Simulation summary

When ZnCdTe<sub>2</sub> [P-4m2, #115] is calculated with WC, the m<sub>e</sub>* is 0.07 m₀. When cuprite (Cu<sub>2</sub>O) ((001)-plane biaxial strain: -1%) is calculated with WC, the m<sub>e</sub>* is 0.94 m₀. Measurements on unstrained Cu2O (cuprite, Pn-3m) find an electron mass of 0.99 m_e (polaron mass, before polaron correction). We ran GFN1-xTB (tight binding) on Mo<sub>3</sub>WS<sub>6</sub>Se<sub>2</sub> [Pm, #6] (uniaxial [010] strain of -0.5%) (remark: doubtful: it relaxed to a cell whose proportions differ from the given one's by over 8%) and found that its m<sub>e</sub>* is 0.91 m₀. When half-Heusler ZnLiP (at p = 8 GPa) is calculated with PBEsol, the m<sub>e</sub>* is 0.31 m₀. We ran r2SCAN on CdCl2-type MgCl<sub>2</sub> and found that its m<sub>e</sub>* is 0.39 m₀. When BeZnS2 [P-4m2] is calculated with PBE (remark: doubtful), the m<sub>e</sub>* is 0.43 m₀. We ran PW91 on GaYN<sub>2</sub> [P-4m2, #115] ((110)-plane biaxial strain: +0.75%) and found that its m<sub>e</sub>* is 0.22 m₀. We ran PBEsol on zinc-blende CdTe and found that its m<sub>e</sub>* is 0.06 m₀. Measurements on it find an electron mass of 0.11 m_e (zincblende, 300 K). We ran PBE+D3 on AlGaO<sub>3</sub> [R3c, #161] (-3% equibiaxial strain in (0001), other strain components zero) and found that its m<sub>e</sub>* is 0.36 m₀. When CuYTe<sub>2</sub> [P3m1, #156] is calculated with r2SCAN, the m<sub>e</sub>* is 0.61 m₀. When zinc-blende AgI is calculated with r2SCAN, the m<sub>e</sub>* is 0.20 m₀. As measured, AgI (phase not stated) has an electron mass of 0.53 m_e (weighted average over directions). When antifluorite Li<sub>2</sub>Se (+1.5% equibiaxial strain in (001), other strain components zero) is calculated with PBEsol, the m<sub>e</sub>* is 0.38 m₀. We ran mBJ on CrNaSe<sub>2</sub> [C2/m, #12] (at p = 3 GPa) (remark: not the ground state; doubtful) and found that its m<sub>e</sub>* is 0.93 m₀. When a free-standing 2D crystal of Ga<sub>8</sub>TeSe<sub>3</sub>S<sub>4</sub> is calculated with r2SCAN, the m<sub>e</sub>* is 0.34 m₀. We ran GFN1-xTB (tight binding) on 3C-SiC [F-43m] (at 5 GPa) and found that its m<sub>e</sub>* is 0.42 m₀. When SiC (zincblende, F-43m) at ambient pressure is measured, the electron mass is 0.31 m_e. We ran PBEsol on SiO<sub>2</sub> [Ama2, #40] ((100)-plane biaxial strain: +1%) and found that its m<sub>e</sub>* is 0.56 m₀. In the lab, SiO2 (amorphous) shows an electron mass of 0.5 m_e (film, tunnelling effective mass, thermally grown thin oxide, Fowler-Nordheim tunnelling). When cubic BiK<sub>3</sub> is calculated with PBEsol, the m<sub>e</sub>* is 0.05 m₀. We ran PBEsol on In2AlP2As [I-4m2] and found that its m<sub>e</sub>* is 0.08 m₀. When ilmenite-type MgSiO<sub>3</sub> (at p = 3 GPa) is calculated with PBE, the m<sub>e</sub>* is 0.39 m₀. When CsCrH3 [I4/mcm] is calculated with r²SCAN+rVV10, the m<sub>e</sub>* is 1.13 m₀. When SrCP2 [R-3m] is calculated with GLLB-SC (remark: doubtful), the m<sub>e</sub>* is 0.38 m₀. We ran revPBE on AlB<sub>2</sub>N<sub>3</sub> [I-4m2, #119] ((001)-plane biaxial strain: -0.8%) and found that its m<sub>e</sub>* is 0.44 m₀. We ran r2SCAN on Mn<sub>3</sub>Sb<sub>2</sub> [P4<sub>2</sub>/nmc, #137] and found that its m<sub>e</sub>* is 1.55 m₀. We ran GLLB-SC on Mg<sub>4</sub>H<sub>5</sub>F<sub>3</sub> [Imm2, #44] and found that its m<sub>e</sub>* is 0.62 m₀.